DFT results

DFT-r2SCAN predicts that ScNb3N4(310) (space group Pm-3m, no. 221) has a specific surface energy of 1.8 J m⁻². MACE-MPA-0 (machine-learned potential) gives LiLa2O3H(010) (space group Immm, no. 71) (9.3 Å film) a specific surface energy of 0.9 J m⁻². DFT-r2SCAN gives HfVMo(100) (space group Imma, no. 74) a specific surface energy of 2.7 J m⁻². DFT-r2SCAN gives LuHgIn(10-12) (space group P6_3mc, no. 186) a specific surface energy of 1.0 J m⁻². DFT-r2SCAN predicts that La9In4(110) (space group I4/m, no. 87) has a specific surface energy of 0.8 J m⁻². SevenNet-l3i5 (machine-learned potential) predicts that the (11-20) surface of SrCa3Cu4 (space group P3m1) (8.3 Å film) has a specific surface energy of 0.4 J m⁻². r2SCAN+rVV10 gives Ca3LaSb3(211) (space group P2_13, no. 198) (remark: may be polar) a specific surface energy of 0.9 J m⁻². DFT-r2SCAN predicts that LiMgAu(311) (space group F-43m, no. 216) (remark: perhaps lowered by a distortion) has a specific surface energy of 0.6 J m⁻². DFT (LDA) gives Mn3N2(0001) (space group R-3c, no. 167) (6.8 Å film) (remark: doubtful: it includes the strain energy of another functional's geometry) a specific surface energy of 1.2 J m⁻². DFT-r2SCAN gives the (101) surface of Na3BeF5 (space group I4/mcm) (another cut) (remark: may be polar) a specific surface energy of 0.7 J m⁻². DFT-r2SCAN gives Nb2In5(100) (space group P4/mbm, no. 127) (15.0 Å film) a specific surface energy of 1.4 J m⁻². r2SCAN+rVV10 gives ZrRhSb(110) (space group F-43m, no. 216) a specific surface energy of 1.9 J m⁻². DFT (LDA) gives Sc5Pd4Au(101) (space group P4/mmm, no. 123) (12.8 Å film) (remark: doubtful: it includes the strain energy of another functional's geometry) a specific surface energy of 2.0 J m⁻². DFT-r2SCAN gives CaLa3Te4(100) (space group Pm-3m, no. 221) a specific surface energy of 0.5 J m⁻². DFT-r2SCAN predicts that Bi4MnFe3O12(1-11) (space group P1, no. 1) has a specific surface energy of 0.8 J m⁻². DFT-PBEsol predicts that the (10-10) surface of Pb2Sn2SeTe3 (space group R-3m) (3.8 Å film) has a specific surface energy of 0.4 J m⁻².